Simulation summary

## SrPb4Be16Ti4O29 [Cm]
r2SCAN meta-GGA results
unit cell volume: 1011 Å³
number of formula units Z: 2
volume per atom: 9.360 Å³

## CaO₆PbS [P312]
r2SCAN meta-GGA results
unit cell volume: 111.4 Å³
number of atoms in the cell: 9

## Ga2SnBi2 [C2/m]
r2SCAN+rVV10 results
unit cell volume: 532.6 Å³
number of atoms in the cell: 20

## zinc-blende BP [F-43m]
LDA+SOC results
unit cell volume: 91.04 Å³
number of formula units Z: 4

## AgBiCa₂S₄ [P2/m]
AM05 results
unit cell volume: 180.1 Å³
number of formula units Z: 1

## RbCrSi3O8 [P-1]
PBE+U results
unit cell volume: 385.8 Å³
number of formula units Z: 2
volume per atom: 14.84 Å³

## V2Pd [Cmmm]
BEEF-vdW results
unit cell volume (Z = 4): 170.4 Å³

## Au8Al [I4/mmm]
DFT (PBEsol) results
unit cell volume (Z = 2): 301.7 Å³

## Cd₂MgS₄Zn [P3m1]
DFT (PBEsol) results
unit cell volume: 182.5 Å³
number of formula units Z: 1

## ordered Ga₀.₂₅Al₀.₇₅N [P4̄3m]
DFT-LDA results
unit cell volume: 83.81 Å³
number of atoms in the cell: 8
volume per atom: 10.48 Å³

## Mg2CoO4 [Fd-3m]
r2SCAN+U results
unit cell volume (Z = 8): 574.6 Å³
volume per atom: 10.26 Å³

## MgHgZn2Se4 [I-42m]
r2SCAN meta-GGA results
unit cell volume: 402.5 Å³
number of formula units Z: 2

## Ag₂NbS₄Ta [P6̄m2]
HSE06 hybrid DFT results
unit cell volume: 151.4 Å³
number of formula units Z: 1

## B₃N₄Sb [Pmm2]
GFN1-xTB (tight binding) results
unit cell volume: 106.9 Å³
number of atoms in the cell: 8

## CuO₆VW [R3]
r2SCAN+U results
unit cell volume (hexagonal axes): 303.2 Å³
number of formula units Z: 3
volume per atom: 11.23 Å³

## Y₄Zr [I4/m]
r2SCAN meta-GGA results
unit cell volume: 307.4 Å³
number of atoms in the cell: 10

## Ni₂SbTe [P6̄m2]
r2SCAN+rVV10 results
unit cell volume: 69.92 Å³
number of formula units Z: 1
volume per atom: 17.48 Å³

## As₂BaS₆Sr₂ [Cc]
optB86b-vdW results
unit cell volume: 1129 Å³
number of atoms in the cell: 44
volume per atom: 25.66 Å³

## Sr2F5 [R3m]
r2SCAN meta-GGA results
unit cell volume (hexagonal axes): 299.7 Å³
number of formula units Z: 3

## SrCaF4 [I41/amd]
DFT-LDA results
unit cell volume (24 atoms): 331.1 Å³
volume per atom: 13.80 Å³

## Pt₂S₃Te [C2/m]
rev-vdW-DF2 results
unit cell volume: 506.3 Å³
number of formula units Z: 4

## Cu₂LiSb₂Y [P3̄m1]
r2SCAN+rVV10 results
unit cell volume: 115.6 Å³
number of atoms in the cell: 6
volume per atom: 19.27 Å³

## Ba₂O₆PbTe [R3̄]
r2SCAN meta-GGA results
unit cell volume (hexagonal axes, 30 atoms): 487.2 Å³

## CuNiP₂Y [I4̄m2]
r2SCAN meta-GGA results
unit cell volume: 145.4 Å³
number of formula units Z: 2

## MgTi(BO3)2 [R-3]
r2SCAN meta-GGA results
unit cell volume (hexagonal axes, Z = 3): 273.0 Å³
volume per atom: 9.100 Å³

## Os₃RuTa₁₂ [I4/mmm]
r2SCAN meta-GGA results
unit cell volume (32 atoms): 541.7 Å³
volume per atom: 16.93 Å³

## AgAuIn₄ [P4/mmm]
DFT (PBEsol) results
unit cell volume (6 atoms): 140.6 Å³

## AgCrLiO₄ [I4̄]
PET-OMAD-S (machine-learned potential) results
unit cell volume (14 atoms): 200.3 Å³

## Au₈Ba₃Pt [R3̄m]
r2SCAN meta-GGA results
unit cell volume (hexagonal axes, 36 atoms): 825.2 Å³

## Ag₄CaMg₂ [I4/mmm]
DFT (PBEsol) results
unit cell volume (Z = 2): 276.3 Å³

## Be5CO5 [Imm2]
r2SCAN meta-GGA results
unit cell volume: 299.2 Å³
number of atoms in the cell: 44

## Zn4STe3 [R3m]
Stillinger-Weber (force field) results
unit cell volume (hexagonal axes): 627.1 Å³
number of atoms in the cell: 24